Calculated properties

When Sn2SbTaO6 [#87] is calculated with LDA, the conventional cell volume is 277.0 Å³ and the number of atoms in the cell is 20.
We ran PBEsol on MnAsSiO [#51] (remark: not the ground state) and found that its conventional cell volume (Z = 2) is 108.8 Å³.
We ran PBEsol on Pd4La5S [#71] and found that its conventional cell volume (20 atoms) is 495.8 Å³ and its volume per atom is 24.79 Å³.
When TiSiO4 [#3] is calculated with MACE-MPA-0 (machine-learned potential), the conventional cell volume is 299.9 Å³ and the number of atoms in the cell is 18.